First-principles data

* LaPdAlSi₂ [I-4m2]: r2SCAN meta-GGA interband ε2 (0.5 eV) 72, interband ε2 (0.75 eV) 32, interband ε2 (1 eV) 36, interband ε2 (1.25 eV) 21, interband ε2 (1.5 eV) 23, interband ε2 (2 eV) 17
* ZnSnSbP [Cc]: r2SCAN+rVV10 and r2SCAN mean electronic permittivity 14.03
* KMgCo₂Cl₈ [P-1]: r2SCAN+U+rVV10 nearest neighbours (Co–Cl) 2.21 Å, nearest neighbours (Mg–Cl) 2.48 Å, nearest neighbours (K–Cl) 3.44 Å
* C₂₀H₁₄N₆PdS₄ [P-1]: r2SCAN+rVV10 elastic constant (C24) 0.2 GPa, elastic constant (C25) -0.1 GPa, elastic constant (C26) 2.7 GPa, elastic constant (C34) 9.9 GPa, elastic constant (C35) 1.4 GPa, elastic constant (C36) -1.9 GPa
* crystalline Ti₃NbC₄/a-ZrO₂, with 2 O/nm² at the interface: r2SCAN meta-GGA (remark: a learned potential made the glass; this method failed its lab check) effective work function 3.640 eV
* Cs2KInBr4 [P2/m]: DFT (PBEsol) lowest optical phonon at the zone centre (negative if imaginary) 22.14 cm⁻¹, mean electronic relative permittivity 3.241, long-wavelength refractive index (mean over directions) 1.800
* Cd2Zn2S3Se [Amm2]: Stillinger-Weber (force field) lowest optical phonon at the zone centre (negative if imaginary) 80.96 cm⁻¹
* CuBO₂(110) surface [I-42d], 9.1 Å film: HSE06 hybrid DFT calculated band gap 3.2 eV
* Rb₄FeTeCl₁₂ [P4/mmm]: r2SCAN+U+rVV10 states at the Fermi level per eV per atom of its element (Fe 3d) 0.28, states at the Fermi level per eV per atom of its element (Te 5s) 0.52, states at the Fermi level per eV per atom of its element (Te 5p) 0.003, states at the Fermi level per eV per atom of its element (Cl 3p) 0.40
* V₃Sn [Pm-3n]: r2SCAN+SOC magnetic anisotropy constant 0.10 MJ/m³, magnetic anisotropy energy 0.014 meV per magnetic atom
* BaAg₂SiO₄ [I222]: r2SCAN meta-GGA shear modulus 29.6 GPa, Young's modulus 80.3 GPa, Poisson ratio 0.35, density 6.28 g/cm³, hydrostatic bulk modulus 90.0 GPa, universal anisotropy index 0.52
* Ag2SiTe3 [C2/c]: HSE06 hybrid DFT formation energy 0.0 eV/atom